Calculated properties

ZnAl2Te4 (space group I-4) by hybrid DFT (HSE06) -> complexity factor of the holes in HSE06 1.1, hole mass in HSE06, in the lightest direction 0.63 mₑ, hole mass in HSE06, in the heaviest direction 0.64 mₑ, least vertical distance from the holes' band to the next, near its edge, in HSE06 0.03 eV, assured complexity factor of the holes in HSE06 1.1, assured density-of-states mass of the holes in HSE06 0.65 mₑ